When LiLaF4 (I41/a) is calculated with Boltzmann equation in the hybrid HSE06, the relative weight of the Wigner coherence term in κ_lat at 300 K (BTE with the HSE06 hybrid functional) is 11.00 %, the κph anisotropy ratio (max/min, 300 K, HSE06-BTE) is 1.28, the lattice contribution to the thermal conductivity at 300 K, minimized over direction (Boltzmann equation, HSE06 hybrid functional) is 3.05 W/mK, the avg. phonon linewidth/frequency (300 K, BTE, HSE06) is 2.90 % and the orientation-averaged phonon thermal conductivity at 300 K calculated with the HSE06 hybrid functional is 3.33 W/mK.